DFT results

lithium gold oxide (Li3AuO3) (P4_2/mnm); DD-r2SCANH with spin-orbit coupling; theoretical Eg: 4.62 eV
lead mercury fluoride (PbHgF4) (I4_1/amd), start: r²SCAN; GW (G₀W₀@r2SCAN); theoretical Eg: 4.82 eV
cesium potassium phosphide (CsK2P) (Fm-3m); GW (G₀W₀@LDA); theoretical Eg: 1.98 eV
AgAuAl2Te4 (I-4); r2SCAN meta-GGA; theoretical Eg: 1.15 eV
Na3B3O4(OH)4 (Cc); HSE06 hybrid DFT; theoretical Eg: 6.79 eV
strontium lutetium scandium oxide (SrLuScO4) (Cmc2_1); r2SCAN meta-GGA; theoretical Eg: 3.32 eV
HfSiTe4 (Cmc2_1); HSE06 hybrid DFT; theoretical Eg: 0.85 eV
strontium lead tin iodide (SrPbSnI6) (R3m); HSE06 hybrid DFT; theoretical Eg: 3.02 eV